First-principles data

Sn5Pb4Si3 (tin lead silicide) (P3m1, No. 156) was studied in PET-MAD-S 1.6 (machine-learned potential), where its cell volume equals 399.7 Å³ and its number of formula units Z equals 1.
Rh2Al2Bi (P3m1) was studied in r2SCAN+rVV10, where its unit-cell volume (80 atoms) equals 1399 Å³.
BiSbSe3 (R3m, No. 160) was studied in DFT (LDA), where its unit-cell volume (hexagonal axes, Z = 3) equals 396.1 Å³.
Cu3MnGa2Rh2O9 (P-6m2, No. 187) was studied in r2SCAN+U, where its unit cell volume equals 191.2 Å³ and its number of formula units Z equals 1.
MgGeZnSe3 (P3m1, No. 156) was studied in DFT-PBEsol, where its unit cell volume (Z = 1) equals 121.0 Å³.
In2AsSb (P3m1, No. 156) was studied in PET-OMAD-S+D3(BJ) (machine-learned potential), where its unit-cell volume equals 121.2 Å³ and its number of formula units Z equals 1.
Within DFT (LDA), PbHg2SeTe2 (Imm2) is found to have a cell volume V (12 atoms) of 429.8 Å³.
Within HISS, Na2AgTlBr6 (sodium silver thallium bromide) (R3, No. 146) is found to have a conventional cell volume (hexagonal axes, Z = 3) of 889.6 Å³.
TiNiBe2 (R-3m) was studied in DFT-r2SCAN, where its unit cell volume (hexagonal axes, 36 atoms) equals 387.4 Å³.
TiCo2Al (P4/mmm) was studied in DFT-PBEsol, where its unit cell volume equals 48.18 Å³ and its number of formula units Z equals 1.
Bi2CdS4 (bismuth cadmium sulfide) (Fd-3m, No. 227) was studied in r2SCAN+rVV10, where its cell volume V (Z = 8) equals 1491 Å³ and its volume per atom equals 26.63 Å³.
Within DFT-r2SCAN, YRh2PtB (yttrium rhodium platinum boride) (P4/mmm, No. 123) is found to have a unit-cell volume of 74.55 Å³, a number of atoms in the cell of 5 and a volume per atom of 14.91 Å³.